r2SCAN+rVV10 gives the (11-20) surface of AgC2N3 [P3121] (ending in N over 2 C, 2 N, N, 2 Ag (out of Ag3C2N4) and 2 C, from the bulk band edges) a surface electron affinity of 3.33 eV.
DFT-HSE06 gives TaNb2N3 [Amm2] an average volume per atom of 10.7 Å^3/atom.